Computed values

CaGe(BO₃)₂ (R3̄), Er atom occupying a Ca lattice site, at the chemical potential limit most favorable to the defect
functional: r2SCAN with HSE06 band edges
formation energy with Fermi level in mid gap: 0.26 eV

Ba₄Ti₃O₁₀ (Fmm2)
functional: r²SCAN
elastic constant (C44): 62.5 GPa
elastic constant (C55): 24.8 GPa
elastic constant (C66): 63.5 GPa

Co₃Pt₂PdNi₂ (Pmmm), [001] axis strained uniaxially by +2.4%
functional: GGA-PBEsol
remark: doubtful: two programs disagree under PBEsol
extinction coefficient at 589 nm: 4.802

SiO₂(110) [I4̄2d]/LaNbO₄(110) [C2/c] junction
functional: r2SCAN+rVV10 with HSE06 band edges
valence offset (film less substrate): -0.87 eV
conduction offset (film less substrate): 1.69 eV

Pb₂HfTiO₆ (R3)
functional: r²SCAN
remark: doubtful: two programs disagree under PBEsol
lattice constant c: 20.53 Å

Sb₂S₂Se (R3m)
functional: r2SCAN+D3(BJ)
lattice constant a: 3.929 Å
lattice constant c: 28.09 Å
density: 5.128 g/cm³
mean distance to the nearest neighbour: 2.749 Å

Ge₂PtSe₂Te₂ (C2/m), 2D form, 1-layer
functional: r2SCAN+rVV10
remark: doubtful: it includes the strain energy of another functional's geometry
formation energy: -0.22 eV/atom

UPd₂Si₂ (I4/mmm)
functional: r²SCAN
sizes of spin moments (with spin-orbit coupling, U): 2.19 μB

CoFeAlO₄ (P4₁)
functional: r2SCAN+U
energy above hull: 67 meV/atom
density: 4.84 g/cm³

Cu2ZrS3 (C2/m)
functional: GGA-PBEsol
volume: 18.0 Å³/atom

AlSiAsS (P3m1), evaluated at temperature T = 600 K
functional: r2SCAN+rVV10
median speed (heat carriers along the best direction): 2.8 km/s
median lifetime (heat carriers along the best direction): 20 ps

MgHgTe₂ (I4̄2d), Hg antisite on the Mg site
functional: HSE
transition level above valence band (+2/0): 0.01 eV
transition level below conduction band (+2/0): 1.62 eV

NiAg₃In₂ (P2/m)
functional: GGA-PBEsol
lowest optical phonon at the zone centre (negative if imaginary): 60.24 cm⁻¹

non-crystalline 85.7SnO₂·9.1Ga₂O₃·5.1In₂O₃
functional: r2SCAN+rVV10
remark: a learned potential made the glass; this method failed its lab check; its conductivities tend to be low
Allen-Feldman thermal conductivity (600 K): 0.893 W/(m K)

GaNbMoO₇ (Pna2₁)
functional: r2SCAN+rVV10
calculated least direct gap: 2.18 eV

zinc-blende InAs (F4̄3m), free carriers (electrons)
functional: r2SCAN with spin–orbit coupling
remark: The undoped crystal's own electrons and holes change the coefficient by 10 μV/K or more up to 10¹⁸ per cm³ at 600 K and up to 10¹⁸ at 900 K, and the second set's often at heavier doping and lower temperature too. Those values hang on the gap, and on giving electrons and holes the same relaxation time. r2SCAN usually makes a gap too narrow. HSE06 gives these bands a gap of 0.32 eV
highest power factor over relaxation time (300 K): 0.41 ×10¹⁰ W/(m K² s)
highest power factor over relaxation time (600 K): 1.5 ×10¹⁰ W/(m K² s)
highest power factor over relaxation time (900 K): 3.1 ×10¹⁰ W/(m K² s)